DFT results

Compound & Space group & Functional & Volume of the conventional unit cell (12 atoms) [Å³] \\
\hline
ordered Sn$_{0.25}$Ge$_{0.25}$Si$_{0.5}$O$_{2}$ & P1, #1 & MACE-MPA-0 (machine-learned potential) & 212.4 \\